With r²SCAN+rVV10 and r²SCAN, we obtain for CuInSe2 (copper indium selenide) (I-42m) a strongest Raman line of 162 cm-1, a strongest Raman line percent of area of 57, a strongest Raman line efficiency of 4400 ×10⁻⁹ per cm per sr, a total Raman efficiency of 7600 ×10⁻⁹ per cm per sr and a mean electronic permittivity of 6.94. As measured, CuInSe2 (I-42d) has an electronic permittivity of 8.1.
Calculations on NaLaSe2 (sodium lanthanum selenide) (R-3m) with r²SCAN+rVV10 and r²SCAN yield a strongest Raman line of 122 cm-1, a strongest Raman line percent of area of 55, a strongest Raman line efficiency of 470 ×10⁻⁹ per cm per sr, a total Raman efficiency of 850 ×10⁻⁹ per cm per sr and a mean electronic permittivity of 5.37.
With DFT (r2SCAN), we obtain for half-Heusler TiPtSn a strongest Raman line of 217 cm-1, a strongest Raman line percent of area of 95, a strongest Raman line efficiency of 12000 ×10⁻⁹ per cm per sr, a total Raman efficiency of 13000 ×10⁻⁹ per cm per sr and a mean electronic permittivity of 18.22.
Calculations on Mg(H2PO4)2·2H2O (P21/c) with r²SCAN+rVV10 and r²SCAN yield a strongest Raman line of 3045 cm-1, a strongest Raman line percent of area of 18, a strongest Raman line efficiency of 53 ×10⁻⁹ per cm per sr, a total Raman efficiency of 290 ×10⁻⁹ per cm per sr and a mean electronic permittivity of 2.38.
With DFT (r2SCAN), we obtain for cooperite (PtS) a strongest Raman line of 318 cm-1, a strongest Raman line percent of area of 89, a strongest Raman line efficiency of 820 ×10⁻⁹ per cm per sr, a total Raman efficiency of 930 ×10⁻⁹ per cm per sr and a mean electronic permittivity of 12.83.
Calculations on Bi2O2S (Pnnm) with DFT (r2SCAN) yield a strongest Raman line of 64 cm-1, a strongest Raman line percent of area of 37, a strongest Raman line efficiency of 1800 ×10⁻⁹ per cm per sr, a total Raman efficiency of 4800 ×10⁻⁹ per cm per sr and a mean electronic permittivity of 9.23.
Calculations on Ba3(BO3)(PO4) (P63mc) with DFT (r2SCAN) yield a strongest Raman line of 944 cm-1, a strongest Raman line percent of area of 28, a strongest Raman line efficiency of 36 ×10⁻⁹ per cm per sr, a total Raman efficiency of 130 ×10⁻⁹ per cm per sr and a mean electronic permittivity of 2.99.
Calculations on BaTh(PO4)2 (C2/c) with DFT (r2SCAN) yield a strongest Raman line of 951 cm-1, a strongest Raman line percent of area of 25, a strongest Raman line efficiency of 51 ×10⁻⁹ per cm per sr, a total Raman efficiency of 200 ×10⁻⁹ per cm per sr and a mean electronic permittivity of 3.15.
With DFT (r2SCAN), we obtain for Sr2NF (Fd-3m) a strongest Raman line of 219 cm-1, a strongest Raman line percent of area of 72, a strongest Raman line efficiency of 1100 ×10⁻⁹ per cm per sr, a total Raman efficiency of 1600 ×10⁻⁹ per cm per sr and a mean electronic permittivity of 4.29.
With r²SCAN+rVV10 and r²SCAN, we obtain for ZnCl2 (zinc chloride) (Pna21) a strongest Raman line of 230 cm-1, a strongest Raman line percent of area of 48, a strongest Raman line efficiency of 140 ×10⁻⁹ per cm per sr, a total Raman efficiency of 300 ×10⁻⁹ per cm per sr and a mean electronic permittivity of 2.98.
Calculations on Ca3(BH4)3(BO3) (Cmc21) with DFT (r2SCAN) yield a strongest Raman line of 2374 cm-1, a strongest Raman line percent of area of 37, a strongest Raman line efficiency of 200 ×10⁻⁹ per cm per sr, a total Raman efficiency of 540 ×10⁻⁹ per cm per sr and a mean electronic permittivity of 2.85.
With DFT (r2SCAN), we obtain for In6WO12 (indium tungsten oxide) (R-3) a strongest Raman line of 819 cm-1, a strongest Raman line percent of area of 24, a strongest Raman line efficiency of 200 ×10⁻⁹ per cm per sr, a total Raman efficiency of 840 ×10⁻⁹ per cm per sr and a mean electronic permittivity of 4.82.
Calculations on Sr3P4 (strontium phosphide) (Fdd2) with r²SCAN+rVV10 and r²SCAN yield a strongest Raman line of 319 cm-1, a strongest Raman line percent of area of 21, a strongest Raman line efficiency of 3400 ×10⁻⁹ per cm per sr, a total Raman efficiency of 16000 ×10⁻⁹ per cm per sr and a mean electronic permittivity of 8.33.
Calculations on ZnIn2Te3Se (P1) with r²SCAN+rVV10 and r²SCAN yield a strongest Raman line of 109 cm-1, a strongest Raman line percent of area of 44, a strongest Raman line efficiency of 11000 ×10⁻⁹ per cm per sr, a total Raman efficiency of 25000 ×10⁻⁹ per cm per sr and a mean electronic permittivity of 8.35.
With DFT (r2SCAN), we obtain for PdF4 (palladium fluoride) (Fdd2) a strongest Raman line of 536 cm-1, a strongest Raman line percent of area of 32, a strongest Raman line efficiency of 2500 ×10⁻⁹ per cm per sr, a total Raman efficiency of 7900 ×10⁻⁹ per cm per sr and a mean electronic permittivity of 4.04.
Calculations on Al2SnTe (I-42d) with r²SCAN+rVV10 and r²SCAN yield a strongest Raman line of 278 cm-1, a strongest Raman line percent of area of 53, a strongest Raman line efficiency of 9000 ×10⁻⁹ per cm per sr, a total Raman efficiency of 17000 ×10⁻⁹ per cm per sr and a mean electronic permittivity of 11.38.
Calculations on La6UO12 (lanthanum uranium oxide) (R-3) with DFT (r2SCAN) yield a strongest Raman line of 691 cm-1, a strongest Raman line percent of area of 23, a strongest Raman line efficiency of 230 ×10⁻⁹ per cm per sr, a total Raman efficiency of 1000 ×10⁻⁹ per cm per sr and a mean electronic permittivity of 4.29.
With DFT (r2SCAN), we obtain for Sc6TeO12 (R-3) a strongest Raman line of 756 cm-1, a strongest Raman line percent of area of 22, a strongest Raman line efficiency of 150 ×10⁻⁹ per cm per sr, a total Raman efficiency of 690 ×10⁻⁹ per cm per sr and a mean electronic permittivity of 4.34.
With DFT (r2SCAN), we obtain for BeZnSi2As4 (I-4) a strongest Raman line of 150 cm-1, a strongest Raman line percent of area of 22, a strongest Raman line efficiency of 1600 ×10⁻⁹ per cm per sr, a total Raman efficiency of 7300 ×10⁻⁹ per cm per sr and a mean electronic permittivity of 10.30.
With DFT (r2SCAN), we obtain for BaSrPdO3 (Imm2) a strongest Raman line of 319 cm-1, a strongest Raman line percent of area of 40, a strongest Raman line efficiency of 1800 ×10⁻⁹ per cm per sr, a total Raman efficiency of 4500 ×10⁻⁹ per cm per sr and a mean electronic permittivity of 5.39.
With r²SCAN+rVV10 and r²SCAN, we obtain for GaAlSb2 (P-4m2) a strongest Raman line of 211 cm-1, a strongest Raman line percent of area of 41, a strongest Raman line efficiency of 4700 ×10⁻⁹ per cm per sr, a total Raman efficiency of 11000 ×10⁻⁹ per cm per sr and a mean electronic permittivity of 12.37.
With DFT (r2SCAN), we obtain for In6MoO12 (indium molybdenum oxide) (R-3) a strongest Raman line of 783 cm-1, a strongest Raman line percent of area of 39, a strongest Raman line efficiency of 780 ×10⁻⁹ per cm per sr, a total Raman efficiency of 2000 ×10⁻⁹ per cm per sr and a mean electronic permittivity of 5.19.
With DFT (r2SCAN), we obtain for the Co-V-Ga compound Co2VGa (Fm-3m) a strongest Raman line of 242 cm-1.
With r²SCAN+rVV10 and r²SCAN, we obtain for BaAl2S4 (Cccm) a strongest Raman line of 359 cm-1, a strongest Raman line percent of area of 31, a strongest Raman line efficiency of 230 ×10⁻⁹ per cm per sr, a total Raman efficiency of 750 ×10⁻⁹ per cm per sr and a mean electronic permittivity of 4.12.
Calculations on BiInO3 (bismuth indium oxide) (R3c) with DFT (r2SCAN) yield a strongest Raman line of 141 cm-1, a strongest Raman line percent of area of 24, a strongest Raman line efficiency of 750 ×10⁻⁹ per cm per sr, a total Raman efficiency of 3100 ×10⁻⁹ per cm per sr and a mean electronic permittivity of 5.33.
With r²SCAN+rVV10 and r²SCAN, we obtain for LiY(BH4)4 (P-42m) a strongest Raman line of 2340 cm-1, a strongest Raman line percent of area of 19, a strongest Raman line efficiency of 140 ×10⁻⁹ per cm per sr, a total Raman efficiency of 780 ×10⁻⁹ per cm per sr and a mean electronic permittivity of 2.52.
Calculations on Zn4V2O9 (P21) with DFT (r2SCAN) yield a strongest Raman line of 882 cm-1, a strongest Raman line percent of area of 10, a strongest Raman line efficiency of 170 ×10⁻⁹ per cm per sr, a total Raman efficiency of 1800 ×10⁻⁹ per cm per sr and a mean electronic permittivity of 4.27.
With DFT (r2SCAN), we obtain for Li2GeO3 (Cmc21) a strongest Raman line of 810 cm-1, a strongest Raman line percent of area of 31, a strongest Raman line efficiency of 65 ×10⁻⁹ per cm per sr, a total Raman efficiency of 210 ×10⁻⁹ per cm per sr and a mean electronic permittivity of 2.86.
With DFT (r2SCAN), we obtain for ZnSe (zinc selenide) (R3m) a strongest Raman line of 202 cm-1, a strongest Raman line percent of area of 31, a strongest Raman line efficiency of 8.4 ×10⁻⁹ per cm per sr, a total Raman efficiency of 27 ×10⁻⁹ per cm per sr and a mean electronic permittivity of 6.34. When ZnSe (zincblende, F-43m) is measured, the electronic permittivity is 6.1.
Calculations on LiYW2O8 (lithium yttrium tungsten oxide) (P2/c) with DFT (r2SCAN) yield a strongest Raman line of 919 cm-1, a strongest Raman line percent of area of 28, a strongest Raman line efficiency of 370 ×10⁻⁹ per cm per sr, a total Raman efficiency of 1300 ×10⁻⁹ per cm per sr and a mean electronic permittivity of 4.04.
Calculations on Ge2SeS (P21/m) with r²SCAN+rVV10 and r²SCAN yield a strongest Raman line of 191 cm-1, a strongest Raman line percent of area of 40, a strongest Raman line efficiency of 24000 ×10⁻⁹ per cm per sr, a total Raman efficiency of 60000 ×10⁻⁹ per cm per sr and a mean electronic permittivity of 11.80.
With DFT (r2SCAN), we obtain for YRh3B2 (P6/mmm) a strongest Raman line of 495 cm-1.